{"compound": "scheelite-type LuVO4", "space_group": "I41/a", "system": "-1.2% biaxial strain in the (110) plane", "method": "r2SCAN-L", "strain energy E_s [meV per atom]": 2.672, "avg. in-plane stress (+ = tension) [GPa]": -2.716}
{"compound": "SnTiCa2PN3", "space_group": "Pm", "system": "+2.4% equibiaxial strain in (001)", "method": "r2SCAN", "strain energy E_s [meV per atom]": 10.14, "avg. in-plane stress (+ = tension) [GPa]": 4.399}
{"compound": "alpha-Mg2C3", "system": "[001]–[010] shear strain: +2.25%", "method": "PBEsol", "strain energy E_s [meV per atom]": 0.458, "shear stress component [GPa]": 0.520}
{"compound": "ordered Ga0.5Al0.5P0.5As0.5", "space_group": "Pmm2", "system": "+1.5% equibiaxial strain in (100)", "method": "SevenNet-l3i5+D3(BJ) (machine-learned potential)", "strain energy E_s [meV per atom]": 4.283, "avg. in-plane stress (+ = tension) [GPa]": 2.122}